Compound & Symmetry & Theory & Result \\
\hline
Cu2SnS2Te & Imm2 & PBEsol+D3(BJ)-ATM & volume of the conventional unit cell (Z = 2) 255.8 Å³ \\
orthorhombic HfTiPt$_{2}$W$_{2}$ & Imm2, #44 & DFT-PBEsol & volume of the conventional unit cell 203.0 Å³; number of atoms in the cell 12; volume per atom 16.91 Å³ \\
trigonal CdHgZn$_{4}$S$_{6}$ & P3m1, #156 & DFT-PBEsol & volume of the conventional unit cell (Z = 1) 253.6 Å³; volume per atom 21.13 Å³ \\
Rb2SnI6 & Fm-3m & BLYP & volume of the conventional unit cell 1883 Å³; number of atoms in the cell 36 \\
RuNiAl4 & R-3m & PET-OMat-S (machine-learned potential) & volume of the conventional unit cell (hexagonal axes) 289.4 Å³; number of formula units Z 3 \\
hexagonal cadmium(II) telluride & P6$_{4}$22, #181 & PET-MAD-S 1.6 (machine-learned potential) & volume of the conventional unit cell 188.2 Å³; number of formula units Z 3; volume per atom 31.37 Å³ \\
quartz-type germanium oxide & - & SevenNet-l3i5 (machine-learned potential) & volume of the conventional unit cell 129.7 Å³; number of atoms in the cell 9; volume per atom 14.41 Å³ \\
LiSb3O4Br2 & Amm2 & DFT-r2SCAN & volume of the conventional unit cell 352.6 Å³; number of formula units Z 2; volume per atom 17.63 Å³ \\